When substitutional C on the P site (C(P)) in Sr3AlP3 (Cmce, #64) (at (0, 0.21, 0.4), Wyckoff 8f, defect E_form minimized over allowed chemical potentials) is calculated with r2SCAN+rVV10 with HSE06 band edges, the formation energy with Fermi level at valence band top (charge +2) is 1.37 eV, the formation energy with Fermi level at valence band top (charge 0) is 1.76 eV and the formation energy with Fermi level at valence band top (charge -1) is 2.50 eV. When interstitial H in HgCd3S4 (P-43m) (in the growth that favours it most) is calculated with r2SCAN+rVV10 with HSE06 band edges, the formation energy with Fermi level at valence band top (charge +1) is 0.04 eV, the formation energy with Fermi level at valence band top (charge 0) is 1.69 eV and the formation energy with Fermi level at valence band top (charge -1) is 3.96 eV. We ran r2SCAN+rVV10 with HSE06 band edges on substitutional Tl on the Pb site (Tl(Pb)) in α-PbO (under the most favorable growth conditions for the defect) (remark: further charges may be stable) and found that its formation energy with Fermi level at valence band top (charge 0) is 0.58 eV and its formation energy with Fermi level at valence band top (charge -1) is 1.06 eV. When substitutional Si on the Ga site (Si(Ga)) in CuAuGa2O4 (P-6m2, #187) (under the most favorable growth conditions for the defect) is calculated with r2SCAN with HSE06 band edges (remark: further charges may be stable), the formation energy with Fermi level at valence band top (charge +1) is 1.11 eV and the formation energy with Fermi level at valence band top (charge 0) is 2.55 eV.